DFT results

monoclinic benzene (C6H6) (P21/c) was studied in HSE06+D3, where its calculated minimum direct band gap equals 5.463 eV.
AgYO2 (P63/mmc) (in the KYO2 lattice) was studied in HSE06, where its calculated minimum direct band gap equals 2.639 eV.
ScGa2N3 (Amm2) (in the ScAl2N3 lattice) was studied in PBEsol, where its calculated minimum direct band gap equals 1.215 eV.
C4HN5 (P21/c) was studied in r2SCAN+D3(BJ)-ATM, where its calculated minimum direct band gap equals 4.252 eV.
Within PBEsol0, AgSeO2F (P21/m) is found to have a calculated minimum direct band gap of 4.718 eV.
Within GW (G0W0 from r2SCAN), Na4Au2PSb (Amm2) is found to have a calculated minimum direct band gap of 0.778 eV.
Within mBJ, LiCuGa2Se4 (I-42m) (uniaxial [100] strain of -0.5%) is found to have a calculated minimum direct band gap of 1.258 eV.
MgCdSSe (Pmm2) (under biaxial strain of +1.6% in the (010) plane, other dimensions fixed) was studied in TPSS, where its calculated minimum direct band gap equals 1.793 eV.
Within r2SCAN+D3(BJ), C14H14N4O6 (P-1) (uniaxial [010] strain of -1.2%) is found to have a calculated minimum direct band gap of 2.307 eV.
Cs2AlGaS4 (C2) was studied in HSE06, where its calculated minimum direct band gap equals 4.318 eV.
KInO2 (P-3m1) was studied in HSE06, where its calculated minimum direct band gap equals 3.826 eV.
The (110) surface of BaScAuTe3 (P21/m) (11.5 Å film) was studied in HSE06, where its calculated minimum direct band gap equals 1.617 eV.